tin arsenide SnAs2 (No. 205), 119Sn nuclear gamma resonance (NGR) spectrum
functional: r²SCAN+rVV10
isomer shift against CaSnO3 or SnO2 (Sn): 1.89 mm/s
quadrupole splitting (Sn): -0.01 mm/s
field gradient Vzz (Sn): 0.085 ×10²¹ V/m²
field gradient's asymmetry (Sn): 0.00

RhCuSn4 (I41/amd), 119Sn Mössbauer spectrum
functional: r2SCAN
isomer shift against CaSnO3 or SnO2 (Sn): 2.09 mm/s
quadrupole splitting (Sn): 0.52 mm/s
field gradient Vzz (Sn): -5.80 ×10²¹ V/m²